GeSi3 (P3m1) by GFN1-xTB (tight binding) -> average volume per atom 22.6 Å3/atom
LaScSb2 (R-3m) by r²SCAN -> calculated energy band gap 0.00 eV
graphite (C) (P63/mmc), 2D sheet, 3 layers by rVV10 -> cleavage energy Ecl 0.48 J/m²
Ag3GaTe2I2 (P-4m2) by r2SCAN+rVV10 -> ΔEf -0.25 eV per atom
LaOBr3 (P21) by r2SCAN+rVV10 -> calculated density 5.11 g/cm³, decomposition energy (negative if stable) 23 meV per atom, cohesive energy (E_coh) 4.28 eV per atom
KCaRh4As4 (Cmmm) by r²SCAN -> average volume per atom 19.7 Å3/atom
BHS (P213), start: r²SCAN by GW (G0W0 from r2SCAN) -> calculated energy band gap 5.27 eV
ThZr2Te6 (R-3) by r2SCAN+rVV10 -> calculated density 6.39 g/cm³, decomposition energy (negative if stable) 53 meV per atom, cohesive energy (E_coh) 4.83 eV per atom